DFT results

Formula & Symmetry & Theory & Result \\
\hline
scheelite-type potassium metaperiodate & - & the RPA on formation and cohesion (on PBEsol's orbitals) & RPA cohesive energy 2.67 eV per atom \\
La2HgTe & I4/mmm & r²SCAN+rVV10 & largest site-resolved magnetic moment 0.16 Bohr magnetons; saturation magnetisation μ_0M_s 0.00 T; magnitude of the spin polarization at the Fermi level 0.0 %; lowest energy among non-FM spin configurations, referenced to FM -43.7 meV per magnetic atom \\